PBEsol+DMFT run on hexagonal VHf6Sb2 [No. 189], 1.5 GPa finished: electronic specific-heat coefficient γ = 18.396 mJ/(mol K²)
PBEsol+DMFT run on trigonal Sn2VHfS8 [No. 156] finished: electronic specific-heat coefficient γ = 55.21 mJ/(mol K²)
PBEsol+DMFT run on orthorhombic VBaS3 (010), 11.4-Å-thick slab finished: electronic specific-heat coefficient γ = 22.865 mJ/(mol K²)
PBEsol+DMFT run on trigonal Ta2TiCN2 [No. 164] finished: electronic specific-heat coefficient γ = 6.138 mJ/(mol K²)